## TlLaSTe [R3m]
PET-MAD-S 1.6 (machine-learned potential) results
cell volume V (hexagonal axes, Z = 3): 406.9 Å³

## Ba2Zr6BCl17 [I4/m, No. 87]
DFT-PBEsol results
cell volume V: 1304 Å³
number of atoms in the cell: 52

## InCoCu2Sn8 [I4/mmm, No. 139]
r²SCAN+rVV10 results
cell volume V: 553.0 Å³
number of atoms in the cell: 24

## LaGaBiSb [C2221]
r²SCAN+rVV10 results
cell volume V: 457.6 Å³
number of formula units Z: 4